Calculated properties

r²SCAN+U gives LiCu$_{2}$MnCl$_{6}$ in No. 15 a cell volume of 842.0 Å³ and a number of atoms in the cell of 40.

GGA-PBE predicts that MgSn in No. 123 has a cell volume V of 48.28 Å³ and a number of formula units Z of 1.

r²SCAN+rVV10 predicts that KTlO$_{2}$ in No. 166 has a unit-cell volume (hexagonal axes, Z = 3) of 185.9 Å³.

rev-vdW-DF2 predicts that Re4SeTe7 in P3m1 has a volume of the unit cell of 302.6 Å³, a number of atoms in the cell of 12 and a volume per atom of 25.22 Å³.

optPBE-vdW gives KSe in No. 194 a volume of the unit cell (8 atoms) of 276.4 Å³ and a volume per atom of 34.55 Å³.

PET-MAD (a learned potential that was trained on r²SCAN), at its own relaxed structure and not DFT's predicts that L12 ScAl$_{3}$ has a volume of the conventional unit cell (Z = 1) of 68.80 Å³.

r2SCAN meta-GGA gives Cu$_{2}$MgGeTe$_{4}$ in No. 82 a unit cell volume (16 atoms) of 455.5 Å³.

r2SCAN meta-GGA gives Li$_{2}$CrN$_{2}$ in No. 33 a cell volume of 197.6 Å³ and a number of atoms in the cell of 20.

GGA-PBEsol predicts that WAs in No. 62 has a conventional cell volume of 128.3 Å³ and a number of atoms in the cell of 8.

r2SCAN meta-GGA predicts that Ba$_{6}$Rh$_{2}$Te in No. 162 has a cell volume V of 419.7 Å³ and a number of formula units Z of 1.

PET-OMat-S+D3(BJ) (machine-learned potential) gives Bi$_{2}$SeS$_{2}$ in No. 6 a unit cell volume (Z = 2) of 265.2 Å³ and a volume per atom of 26.52 Å³.

r²SCAN+rVV10 gives ordered Ga$_{0.2}$Al$_{0.8}$Sb in No. 44 a conventional cell volume (20 atoms) of 580.8 Å³.